Calculated properties

Ca4CrN4 (P-1, No. 2) / r2SCAN / elastic stiffness constant C45 -15.0 GPa / elastic stiffness constant C46 3.0 GPa / elastic stiffness constant C56 1.7 GPa